| formula | symmetry | method | E_BP − E_CBM (shifted) [eV] |
|---|---|---|---|
| MgZn4Se5 | I-4 | derived from HSE06 and from an estimate of the branch point (r²SCAN) | -0.946 |